formula, symmetry, case, theory, remark, result
monoclinic Ti3Ni4P4, Pm, -, DFT-r2SCAN, "metallic, and in good metals electrons carry most of the heat", bulk/shear modulus ratio 1.80; compressional wave velocity 7.30 km s⁻¹; transverse acoustic velocity 4.12 km s⁻¹; Debye sound velocity v_D 4.58 km s⁻¹; characteristic Debye temperature Θ 579 K; amorphous limit of the lattice thermal conductivity 1.6 W/(m K)
tetragonal Sc4Sn2N, I4/mmm, -, DFT-r2SCAN, -, "normalized volume derivative of the magnetic moment, (V/M)(dM/dV) 1.50; hydrostatic bulk modulus 88.9 GPa"
monoclinic La4YS7, Cm, -, r2SCAN+rVV10, -, occupation n_5d per La atom 1.8; occupation n_4f per La atom 0.2; occupied La 4f band center relative to the Fermi level -3.36 eV; occupation n_4d per Y atom 1.8; occupation n_3p per S atom 4.6; occupied S 3p band center relative to the Fermi level -3.98 eV
orthorhombic SrCaMgSbAs, Cmc21, Er dopant on a Ca site, r2SCAN+rVV10 with HSE06 band edges, 4f levels left out, ε(+1/0) − E_v 1.54 eV; E_c − ε(+1/0) 0.02 eV
rhombohedral CoRh3O6, R3, -, r2SCAN+U, -, magnetic moment 0.20 Bohr magnetons per atom
monoclinic C6H3Cl2OTl, C2, -, r2SCAN+rVV10, -, average volume per atom 14.6 A^3/atom
La5Pb3S, P63/mcm, -, DFT-r2SCAN, -, zz component of the Pb electric-field-gradient tensor in its principal axis system 23.3 ×10²¹ V/m²; η_Q(Pb) 0.18; zz component of the S electric-field-gradient tensor in its principal axis system -0.70 ×10²¹ V/m²; η_Q(S) 0.00; S quadrupolar coupling constant C_Q (absolute value) 1.17 MHz; highest zero-field quadrupole resonance frequency of the S nuclei 0.584 MHz
monoclinic TlCuPuBr6, C2/c, -, r2SCAN+U+rVV10, -, energy above the convex hull 66 meV atom⁻¹; crystal density 5.58 g/cm³; spin-orbit-corrected formation energy per atom -1.157 eV atom⁻¹
orthorhombic ordered SnSe0.5S0.5, Pmc21, -, strained cells' stresses (r2SCAN+rVV10), -, AMSET input longitudinal modulus 59 GPa
MgPdGa, P-62m, "neutral Pd vacancy, site 2d at 1/3 2/3 0.5, Pd-rich", DFT-r2SCAN, -, E_form 1.87 eV
monoclinic C4H6FO6Tb, C2/m, -, r2SCAN+rVV10, -, Bader volume averaged over Tb sites 13.2 Å³; Bader volume averaged over H sites 4.3 Å³; Bader volume averaged over C sites 6.3 Å³; Bader volume averaged over O sites 14.9 Å³; Bader volume averaged over F sites 13.7 Å³
triclinic C17H16N2O, P1, -, r2SCAN+rVV10 shifted to the HSE06 gap, -, "refractive index (589 nm, 42° from c) 1.75; n(589 nm) at 30° from the a axis 1.80; index of refraction at 47° to the b-axis for a wavelength of 589 nm 1.90"